DFT results

ZnSnBi2 (Fm-3m) by r²SCAN → unit cell volume 434.7 Å³, number of formula units Z 4, volume per atom 27.17 Å³
LiO8 (C2/m) by HSE06+D3(BJ) → unit cell volume 180.6 Å³, number of atoms in the cell 18
sulphur (Pmma) by GGA-PBEsol → unit cell volume 74.36 Å³, number of atoms in the cell 4
Ca6PAsCl6 (P4/mmm) by GGA-PBEsol → unit cell volume 366.8 Å³, number of formula units Z 1, volume per atom 26.20 Å³
Mg3ZnTe4 (I-42m) by r2SCAN+rVV10 → unit cell volume 512.5 Å³, number of formula units Z 2, volume per atom 32.03 Å³
neon (Fm-3m) by HSE06+D3 (remark: doubtful: the pseudopotential, basis or grid may have caused an error) → unit cell volume 72.22 Å³, number of atoms in the cell 4
Na5SrCaP3 (I-4m2) by PET-OMat-S+D3(BJ) (machine-learned potential) → unit cell volume 489.5 Å³, number of formula units Z 2
yttrium iron garnet (Y3Fe5O12) by GGA-PBEsol (remark: doubtful) → unit cell volume 1789 Å³, number of atoms in the cell 160, volume per atom 11.18 Å³
AgGa4Al3 (C2/m) by GGA-PBEsol → unit cell volume 276.5 Å³, number of atoms in the cell 16
KCoC4O4 (C2/c) by r²SCAN → unit cell volume (Z = 8) 1401 Å³
Er14CrSn2As12 (R3) by GGA-PBE → unit cell volume (hexagonal axes) 2035 Å³, number of atoms in the cell 87, volume per atom 23.39 Å³
AgAsS2 (Cc) by GGA-PBE → unit cell volume 377.4 Å³, number of atoms in the cell 16
Sr4SeTe3 (Cmmm) by r²SCAN → unit cell volume 575.4 Å³, number of atoms in the cell 16
Ca2Zn4AlSn3 (C222) by GGA-PBEsol (remark: doubtful: it relaxed to a cell whose proportions differ from the given one's by over 8%) → unit cell volume 431.3 Å³, number of formula units Z 2
ThB12 (Fm-3m) by r²SCAN → unit cell volume (52 atoms) 438.7 Å³
Cu2TlSe2 (I4/mmm) by PET-MAD-S 1.6 (machine-learned potential) → unit cell volume 212.2 Å³, number of atoms in the cell 10